Simulation summary

crystal & space group & method & result \\
\hline
LaBeThN$_{3}$ & P2$_{1}$/m & r2SCAN meta-GGA & absolute value of the nuclear quadrupole coupling constant of beryllium 0.876 MHz; highest nuclear quadrupole resonance frequency of beryllium 0.440 MHz; principal EFG component V$_{zz}$ at the Th site -61.5 ×10²¹ V/m²; Th-site field-gradient asymmetry parameter 0.59; absolute value of the nuclear quadrupole coupling constant of thorium 4624 MHz; highest nuclear quadrupole resonance frequency of thorium 1310 MHz \\
SrBiGaS$_{4}$ & P2$_{1}$/m & r2SCAN+rVV10 & absolute value of the nuclear quadrupole coupling constant of bismuth 308 MHz; highest nuclear quadrupole resonance frequency of bismuth 50.9 MHz; principal EFG component V$_{zz}$ at the Ga site -1.81 ×10²¹ V/m²; Ga-site field-gradient asymmetry parameter 0.96; absolute value of the nuclear quadrupole coupling constant of gallium 7.50 MHz; highest nuclear quadrupole resonance frequency of gallium 4.29 MHz \\
BaNi$_{2}$Ge & Pmmn & r2SCAN meta-GGA & absolute value of the nuclear quadrupole coupling constant of nickel 19.2 MHz; highest nuclear quadrupole resonance frequency of nickel 9.66 MHz; principal EFG component V$_{zz}$ at the Ge site 7.96 ×10²¹ V/m²; Ge-site field-gradient asymmetry parameter 0.37; absolute value of the nuclear quadrupole coupling constant of germanium 37.7 MHz; highest nuclear quadrupole resonance frequency of germanium 6.22 MHz \\
Ba$_{2}$La$_{2}$ZnW$_{2}$O$_{12}$ & R-3 & r2SCAN meta-GGA & absolute value of the nuclear quadrupole coupling constant of lanthanum 3.64 MHz; highest nuclear quadrupole resonance frequency of lanthanum 0.781 MHz; principal EFG component V$_{zz}$ at the Zn site 2.85 ×10²¹ V/m²; Zn-site field-gradient asymmetry parameter 0.00; absolute value of the nuclear quadrupole coupling constant of zinc 8.41 MHz; highest nuclear quadrupole resonance frequency of zinc 2.52 MHz \\
KGeAs & P6$_{3}$mc & r2SCAN+rVV10 & absolute value of the nuclear quadrupole coupling constant of germanium 48.5 MHz; highest nuclear quadrupole resonance frequency of germanium 8.08 MHz; principal EFG component V$_{zz}$ at the As site -10.8 ×10²¹ V/m²; As-site field-gradient asymmetry parameter 0.00; absolute value of the nuclear quadrupole coupling constant of arsenic 81.1 MHz; highest nuclear quadrupole resonance frequency of arsenic 40.5 MHz \\
Sc4Ru7Ge6 & Im-3m & r2SCAN meta-GGA & absolute value of the nuclear quadrupole coupling constant of germanium 4.60 MHz; highest nuclear quadrupole resonance frequency of germanium 0.766 MHz \\
CsYbInSe3 & Cmcm & r2SCAN+rVV10 & absolute value of the nuclear quadrupole coupling constant of indium 191 MHz; highest nuclear quadrupole resonance frequency of indium 31.4 MHz \\
monoclinic UCs$_2$Br$_4$F$_2$ & C2/m & r2SCAN+U & absolute value of the nuclear quadrupole coupling constant of bromine 72.9 MHz; highest nuclear quadrupole resonance frequency of bromine 39.3 MHz; principal EFG component V$_{zz}$ at the F site 2.36 ×10²¹ V/m²; F-site field-gradient asymmetry parameter 0.32 \\